DFT results

La₃Fe₂O₁₀ (space group No. 12) by r2SCAN+U => La a-axis RMS displacement at 298 K 0.097 Å, rms displacement of La along the b axis at 298 K 0.082 Å, 298 K rms displacement ⟨u_c²⟩^(1/2) of lanthanum atoms 0.087 Å, Fe a-axis RMS displacement at 298 K 0.068 Å, rms displacement of Fe along the b axis at 298 K 0.069 Å, 298 K rms displacement ⟨u_c²⟩^(1/2) of iron atoms 0.073 Å
BaCo₄InO₇ (space group No. 1) by r2SCAN+U => In a-axis RMS displacement at 298 K 0.075 Å, rms displacement of In along the b axis at 298 K 0.075 Å, 298 K rms displacement ⟨u_c²⟩^(1/2) of indium atoms 0.076 Å, O a-axis RMS displacement at 298 K 0.117 Å, rms displacement of O along the b axis at 298 K 0.113 Å, 298 K rms displacement ⟨u_c²⟩^(1/2) of oxygen atoms 0.129 Å
Ba₅Re₃O₁₅Cl (space group No. 185) by r²SCAN => 298 K rms displacement ⟨u_c²⟩^(1/2) of chlorine atoms 0.167 Å, root-mean-square displacement of chlorine perpendicular to the c axis at 298 K 0.141 Å
Sm₃MnAlS₇ (space group No. 173) by r²SCAN => 298 K rms displacement ⟨u_c²⟩^(1/2) of sulfur atoms 0.090 Å, root-mean-square displacement of sulfur perpendicular to the c axis at 298 K 0.089 Å